{"formula": "La3FeIn", "sg": "P4mm", "xc": "AM05", "conventional cell volume [Å³]": 140.5, "number of atoms in the cell": 5}
{"formula": "Tl2CrFCl3", "sg": "Immm", "xc": "SevenNet-l3i5 (machine-learned potential)", "conventional cell volume (14 atoms) [Å³]": 359.1}